1. CrN3Sr2 (space group P-1): HSE high-frequency dielectric constant ε∞ 5.62, refractive index (RI) 2.37, birefringence Δn 0.412, normal-incidence reflectivity from ε∞ 0.165, electronic part of the polarisability (αel) 13.5 Å³ per formula unit
2. half-Heusler RhSbTi: r²SCAN formation energy -0.9 eV/atom
3. Na3In2(PO4)3 (space group C2/c), (100) surface, ending in O over 2 O, from the bulk band edges: r²SCAN VBM depth below vacuum 8.1 eV
4. La2NaPaSe6 (space group R3): r²SCAN+rVV10 ab-plane effective electron mass 45 mₑ
5. CoFe6Ge (space group R-3m): r²SCAN partial DOS of Fe 3d states at EF per eV and Fe atom 0.56, partial DOS of Co 3d states at EF per eV and Co atom 0.12, partial DOS of Ge 4s states at EF per eV and Ge atom 0.048, partial DOS of Ge 4p states at EF per eV and Ge atom 0.27
6. Cd4Ga2HgSe8 (space group I-4m2): r²SCAN+rVV10 incompressibility 45 GPa
7. MoAl (space group P4/nmm): PET-OMAD-S (machine-learned potential) C44 118.1 GPa, Poisson's ratio (Voigt–Reuss–Hill average) 0.294, longitudinal wave speed cL in a polycrystal 6.407 km/s, aggregate shear-wave velocity VS 3.460 km/s, ΘD (elastic) 466.2 K
8. C4H4N4Cl2 (space group P21/c): r²SCAN+rVV10 elastic stiffness constant C46 -0.6 GPa
9. SbScSe (space group P4/nmm): r²SCAN shear modulus μ 40.1 GPa, Young's modulus 98.4 GPa, Poisson's ratio (μ) 0.23, mass density 5.58 g/cm³, B 59.3 GPa, universal anisotropy index A^U 0.84
10. Si2Ta2Zr (space group P4/mbm): MACE-MPA-0 (machine-learned potential) incompressibility 163 GPa
11. NiPd2Sc4Zn (space group R-3m): r²SCAN real part of the relative permittivity at 633 nm -2.8, imaginary part of the relative permittivity at 633 nm 7.6
12. Sb2Te (space group P21/m): HSE06 with spin-orbit coupling Eg (HSE06+SOC) 0.00 eV, topological gap (HSE06) 0.00 eV
13. ordered In0.5Al0.5Te (space group R3m): r²SCAN+rVV10 V/N 33 Å³/atom
14. Ca2LaRuO6 (space group Pc): r²SCAN Vzz at the La nucleus -12.9 ×10²¹ V/m², asymmetry parameter of the electric field gradient at La 0.31, magnitude of e²qQ/h at the La site 64.2 MHz, highest-frequency La NQR line 13.6 MHz, Vzz at the Ru nucleus -1.71 ×10²¹ V/m², asymmetry parameter of the electric field gradient at Ru 0.56
15. CoCuF6Tl2 (space group I4/mmm): r²SCAN+U Vzz at the Co nucleus 8.66 ×10²¹ V/m², asymmetry parameter of the electric field gradient at Co 0.46, magnitude of e²qQ/h at the Co site 87.9 MHz, highest-frequency Co NQR line 18.4 MHz
16. CsCr3O8 (space group Pnma): r²SCAN+U minimum Cr–O interatomic distance 1.59 Å, minimum Cs–O interatomic distance 2.99 Å
17. AlCl6Mn (space group C2): r²SCAN+rVV10 (remark: the magnetic order is undecided) maximum local magnetic moment 3.61 Bohr magnetons, saturation magnetisation μ_0M_s 0.26 T, ferromagnetic stabilization energy relative to the lowest competing magnetic order 0.0 meV per magnetic atom
18. Mn2OsSi (space group F-43m), cell parameters taken from Mn2FeSi: r²SCAN (remark: doubtful) magnetization M 0.5 μ_B/atom
19. GeO (space group Pca21): r²SCAN and r²SCAN+rVV10 (remark: signs depend on the cell's orientation) ionic contribution to the Pockels coefficient r23 -2.15 pm/V, ionic contribution to the Pockels coefficient r33 -0.05 pm/V, ionic contribution to the Pockels coefficient r42 -0.51 pm/V, ionic contribution to the Pockels coefficient r13 -0.38 pm/V, ionic contribution to the Pockels coefficient r51 -0.30 pm/V
20. AlSbSr2Te5 (space group Cmc21): r²SCAN+rVV10 E_hull 20 meV/atom, cohesive energy 3.63 eV/atom, mass density 5.37 g/cm³, formation energy E_f calculated with spin–orbit coupling (SOC) -1.074 eV/atom
21. ZnInGaO4 (space group R3m), Se on O's site, site 3a at 0 0 0.36, in the growth that favours it most: r²SCAN with HSE06 band edges (remark: further charges may be stable) ΔEf(q = +4) with the Fermi energy at the VBM -1.88 eV, ΔEf(q = +3) with the Fermi energy at the VBM -0.71 eV, ΔEf(q = +2) with the Fermi energy at the VBM -0.06 eV, ΔEf(q = +1) with the Fermi energy at the VBM 0.88 eV, ΔEf(q = 0) with the Fermi energy at the VBM 2.10 eV
22. Cu4PtY5 (space group P4/mmm): r²SCAN ε2 at 0.5 eV excluding the intraband (Drude) term 52, ε2 at 0.75 eV excluding the intraband (Drude) term 49, ε2 at 1 eV excluding the intraband (Drude) term 25, ε2 at 1.25 eV excluding the intraband (Drude) term 14, ε2 at 1.5 eV excluding the intraband (Drude) term 9.2, ε2 at 2 eV excluding the intraband (Drude) term 5.9
23. L12 TaRh3 (space group Pm-3m), +6.75% shear strain between [110] and [001]: WC density of electronic states g(E) within roughly 0.2 eV on either side of the Fermi level 0.549 states/eV per atom, average vF 5.168 10⁵ m/s
24. BaS3Se (space group Pnma): r²SCAN+rVV10 energy separation between the two highest valence bands 0.00 eV
25. Co4GaMn3 (space group Cmmm): r²SCAN magnetization M 1.6 μ_B/atom
26. C7LiO2Ti8 (space group P-3m1): r²SCAN V/N 10 Å³/atom
27. AgO4SrV (101) surface (space group P21/m), terminated by O over 3 O, from the bulk band edges: r²SCAN VBM depth below vacuum 6.2 eV
28. Al2N4SiZn (120) surface (space group Pmn21): r²SCAN surface energy 2.3 J m-2
29. GaInS3 (010) surface (space group Cmc21), terminated by S over S and Ga: r²SCAN+rVV10 surface energy 0.1 J m-2
30. Ti2Sn(PO4)3 (space group R-3c): HSE size of the largest magnetic moment inside any titanium atomic sphere 0.37 Bohr magnetons
31. Br6GeMg2 (space group P-31m): HSE calculated VBM–CBM gap 4.0 eV
32. V3MoO6 (space group R3): derived from Berry phases for the Born charges (r²SCAN+U+rVV10) largest principal value of Z*(Mo) 3.40 e